Task: estimate the optB88-vdW result for PtAgCuAl in Pmmm.
Answer: unit-cell volume (4 atoms) 59.26 Å³

Task: estimate the LDA result for Zr4SiC2P in P-6m2.
Answer: volume of the unit cell 121.9 Å³, number of formula units Z 1 and volume per atom 15.24 Å³

Task: estimate the r2SCAN+SOC result for TiPt4Al3 in I4/mmm.
Answer: unit-cell volume 236.4 Å³ and number of formula units Z 2

Task: estimate the r²SCAN result for Al2(CN2)3 in C2/m.
Answer: cell volume (Z = 2) 232.5 Å³

Task: estimate the r²SCAN result for fcc La in Fm-3m.
Answer: volume of the conventional unit cell (4 atoms) 147.9 Å³

Q: What does r2SCAN+D4 give for Mg2Zn3S5 in Imm2?
A: The unit-cell volume is 410.9 Å³ and the number of atoms in the cell is 20.

Q: What does vdW-DF3-opt2 give for TaNb3CN3 in P4mm?
A: The volume of the unit cell is 86.40 Å³ and the number of formula units Z is 1.

Task: estimate the GGA-PBE result for Ca2InN in Cmcm.
Answer: unit cell volume 358.1 Å³ and number of formula units Z 4

Task: estimate the GGA-PBEsol result for GeSi3 in P2/m.
Answer: conventional cell volume (8 atoms) 165.1 Å³

Q: What does SOGGA11 give for Sn2SeTe in Pmmn?
A: The cell volume V is 224.6 Å³ and the number of formula units Z is 2.

Q: What does r²SCAN give for BaMgSn in P4/nmm?
A: The volume of the unit cell (6 atoms) is 199.6 Å³ and the volume per atom is 33.26 Å³.

Task: estimate the rSCAN result for Ge7Si in Cm.
Answer: volume of the unit cell 361.2 Å³ and number of formula units Z 2

Task: estimate the HSE12s+SOC result for LaAl2SnSi in Cmcm.
Answer: unit cell volume 442.1 Å³ and number of atoms in the cell 20

Task: estimate the r2SCAN+rVV10 result for LaAcO2Te in P3m1.
Answer: conventional cell volume (Z = 1) 117.9 Å³

Q: What does GGA-PBEsol give for AlBP2 in P-4m2?
A: The unit cell volume (Z = 1) is 62.83 Å³.

Task: estimate the r²SCAN result for TaReIrAl in F-43m.
Answer: conventional cell volume 240.5 Å³, number of formula units Z 4 and volume per atom 15.03 Å³

Q: What does PBE+U give for Gd10RhCd3 in P63/mmc?
A: The unit cell volume is 825.2 Å³, the number of atoms in the cell is 28 and the volume per atom is 29.47 Å³.

Q: What does r²SCAN give for LuCoC2 in Amm2?
A: The volume of the unit cell is 90.19 Å³ and the number of formula units Z is 2.

Q: What does r2SCAN+SOC give for YPd2Sn in P63/mmc?
A: The conventional cell volume is 161.1 Å³ and the number of formula units Z is 2.

Task: estimate the PBEsol+D3 result for GaAl2Sb3 in P3m1.
Answer: unit cell volume (6 atoms) 171.0 Å³

Q: What does AM05 give for Mg3Rh2Au in Cmmm?
A: The unit cell volume is 183.7 Å³ and the number of formula units Z is 2.

Task: estimate the GGA-PBEsol result for Re3Al in Cmcm.
Answer: conventional cell volume (16 atoms) 233.5 Å³ and volume per atom 14.60 Å³

Task: estimate the optB86b-vdW result for Rb2ZrClI3Br2 in Cm.
Answer: unit cell volume 662.6 Å³, number of atoms in the cell 18 and volume per atom 36.81 Å³

Task: estimate the rigid-ion Morse (force field) result for Sn2GeSiO8 in Pm.
Answer: unit cell volume 124.5 Å³ and number of formula units Z 1

Q: What does GGA-PBEsol give for CdSnZn2Te4 in I-4?
A: The volume of the unit cell is 530.0 Å³, the number of atoms in the cell is 16 and the volume per atom is 33.13 Å³.

Task: estimate the r²SCAN result for Nb2Co3Ge in P63/mmc.
Answer: volume of the conventional unit cell 163.9 Å³, number of formula units Z 2 and volume per atom 13.66 Å³

Q: What does r²SCAN give for B2 HfRu?
A: The cell volume V is 33.72 Å³ and the number of formula units Z is 1.

Q: What does mBEEF give for Al3BN3P in Cm?
A: The unit-cell volume is 178.7 Å³, the number of atoms in the cell is 16 and the volume per atom is 11.17 Å³.

Task: estimate the r²SCAN result for Cu3AgSn2S4Se2 in P1.
Answer: volume of the conventional unit cell 264.8 Å³ and number of formula units Z 1

Task: estimate the r2SCAN-L result for BaLa2O2 in I4/mmm (remark: doubtful: the cell isn't fully relaxed).
Answer: cell volume (Z = 2) 340.6 Å³ and volume per atom 34.06 Å³

Q: What does r²SCAN give for ZnAu2AlF7 in Imma?
A: The cell volume V is 567.6 Å³, the number of formula units Z is 4 and the volume per atom is 12.90 Å³.

Task: estimate the GGA-PBEsol result for Fe3Co4Ge2 in P-3m1.
Answer: cell volume V 100.8 Å³ and number of formula units Z 1